orthorhombic Ta$_{2}$TiMo$_{9}$ (Immm, no. 71)
functional: SevenNet-l3i5 (machine-learned potential)
G$_{Hill}$: 50.07 GPa
Young's modulus (Voigt–Reuss–Hill average): 140.2 GPa
Voigt-Reuss-Hill Poisson ratio ν$_{VRH}$: 0.400
aggregate compressional wave velocity V$_{P}$: 5.258 km s⁻¹
polycrystalline transverse sound velocity: 2.145 km s⁻¹
θ$_{D}$ from the mean sound velocity: 285.8 K

cubic Li$_{4}$Ta$_{3}$NbO$_{12}$ (Im-3m, no. 229)
functional: DFT (PBEsol)
G$_{Hill}$: 106.4 GPa
Young's modulus (Voigt–Reuss–Hill average): 272.1 GPa
single-crystal elastic constant C11: 468.5 GPa
single-crystal elastic constant C12: 73.90 GPa
single-crystal elastic constant C44: 68.49 GPa